monoclinic CsTh2(PO4)3 in No. 15
functional: an optimally tuned hybrid (PBE-based)
tuned share of exact exchange at short range: 34.4 %
spread of the Wannier function that it's tuned on: 0.90 Å²